{"compound": "lithium copper pyrophosphate (Li₂CuP₂O₇)", "space_group": "No. 15", "method": "DFT-r2SCAN", "phonon entropy at 50 K [J/(mol K)]": 14, "phonon entropy at 100 K [J/(mol K)]": 47, "phonon entropy at 200 K [J/(mol K)]": 120, "phonon entropy at 298 K [J/(mol K)]": 188, "phonon entropy at 600 K [J/(mol K)]": 348, "phonon entropy at 1000 K [J/(mol K)]": 486}
{"compound": "NdAg2In", "space_group": "Fm-3m", "method": "DFT-r2SCAN", "phonon entropy at 50 K [J/(mol K)]": 39.6, "phonon entropy at 100 K [J/(mol K)]": 90.8, "phonon entropy at 200 K [J/(mol K)]": 154.4, "phonon entropy at 298 K [J/(mol K)]": 193.2, "phonon entropy at 600 K [J/(mol K)]": 262.4, "phonon entropy at 1000 K [J/(mol K)]": 313.2}